{"compound": "HfV3S3Se5", "space_group": "P3m1", "method": "PBEsol+DMFT", "long-time d-shell moment in the paramagnet (maximum over sites) [μ_B]": 0.906, "largest instantaneous d-shell magnetic moment [μ_B]": 1.976, "quasiparticle mass renormalization": 1.814}
{"compound": "RuFeP2", "space_group": "P21/m", "method": "PBEsol+DMFT", "long-time d-shell moment in the paramagnet (maximum over sites) [μ_B]": 0.289, "largest instantaneous d-shell magnetic moment [μ_B]": 1.643, "quasiparticle mass renormalization": 1.405}
{"compound": "MnCo3", "space_group": "P63/mmc", "system": "(0001) plane strained biaxially by -1%", "method": "PBEsol+DMFT", "long-time d-shell moment in the paramagnet (maximum over sites) [μ_B]": 1.099, "largest instantaneous d-shell magnetic moment [μ_B]": 2.311, "quasiparticle mass renormalization": 1.860}
{"compound": "MnCo2Zn", "space_group": "Fm-3m", "method": "PBEsol+DMFT", "long-time d-shell moment in the paramagnet (maximum over sites) [μ_B]": 2.980, "largest instantaneous d-shell magnetic moment [μ_B]": 3.260}
{"compound": "Fe6Co", "space_group": "R-3m", "method": "PBEsol+DMFT", "long-time d-shell moment in the paramagnet (maximum over sites) [μ_B]": 1.907, "largest instantaneous d-shell magnetic moment [μ_B]": 2.401}
{"compound": "half-Heusler ErNiSb", "system": "(110) plane strained biaxially by +2%", "method": "PBEsol+DMFT", "long-time d-shell moment in the paramagnet (maximum over sites) [μ_B]": 0.000, "largest instantaneous d-shell magnetic moment [μ_B]": 0.953}
{"compound": "Sc3Ir2Co", "space_group": "P-3m1", "system": "neutral Ir vacancy (site 1 of 3), 36-atom cell", "method": "PBEsol+DMFT", "long-time d-shell moment in the paramagnet (maximum over sites) [μ_B]": 0.295, "largest instantaneous d-shell magnetic moment [μ_B]": 1.457}
{"compound": "Rh2CoIn", "space_group": "I4/mmm", "method": "PBEsol+DMFT", "long-time d-shell moment in the paramagnet (maximum over sites) [μ_B]": 1.816, "largest instantaneous d-shell magnetic moment [μ_B]": 1.993}
{"compound": "A15 Cr3Pt", "method": "PBEsol+DMFT", "long-time d-shell moment in the paramagnet (maximum over sites) [μ_B]": 0.590, "largest instantaneous d-shell magnetic moment [μ_B]": 2.136, "quasiparticle mass renormalization": 1.612}
{"compound": "Co2PtNi", "space_group": "Pmma", "system": "at 2 GPa", "method": "PBEsol+DMFT", "long-time d-shell moment in the paramagnet (maximum over sites) [μ_B]": 0.916, "largest instantaneous d-shell magnetic moment [μ_B]": 1.669, "quasiparticle mass renormalization": 2.256}
{"compound": "Ni3Ge", "space_group": "Fm-3m", "method": "PBEsol+DMFT", "long-time d-shell moment in the paramagnet (maximum over sites) [μ_B]": 0.131, "largest instantaneous d-shell magnetic moment [μ_B]": 0.996, "quasiparticle mass renormalization": 1.487}
{"compound": "Co4Ni3", "space_group": "P63/m", "system": "(0001) surface, slab thickness = 4.0 Å", "method": "PBEsol+DMFT", "long-time d-shell moment in the paramagnet (maximum over sites) [μ_B]": 1.223, "largest instantaneous d-shell magnetic moment [μ_B]": 1.749, "quasiparticle mass renormalization": 3.032}
{"compound": "BiNiO3", "space_group": "R3c", "system": "+1% uniaxial strain along [0001]", "method": "PBEsol+DMFT", "long-time d-shell moment in the paramagnet (maximum over sites) [μ_B]": 0.618, "largest instantaneous d-shell magnetic moment [μ_B]": 1.381, "quasiparticle mass renormalization": 2.631}
{"compound": "InNiBi", "space_group": "F-43m", "method": "PBEsol+DMFT", "long-time d-shell moment in the paramagnet (maximum over sites) [μ_B]": 0.049, "largest instantaneous d-shell magnetic moment [μ_B]": 0.947, "quasiparticle mass renormalization": 1.186}
{"compound": "CoSe2", "space_group": "C2/m", "system": "at 9 GPa", "method": "PBEsol+DMFT", "long-time d-shell moment in the paramagnet (maximum over sites) [μ_B]": 0.173, "largest instantaneous d-shell magnetic moment [μ_B]": 1.362, "quasiparticle mass renormalization": 1.292}
{"compound": "ordered Zr0.5Ti0.5Se2", "space_group": "P2/m", "system": "(001) plane strained biaxially by -3%", "method": "PBEsol+DMFT", "long-time d-shell moment in the paramagnet (maximum over sites) [μ_B]": 0.050, "largest instantaneous d-shell magnetic moment [μ_B]": 1.468, "quasiparticle mass renormalization": 1.054}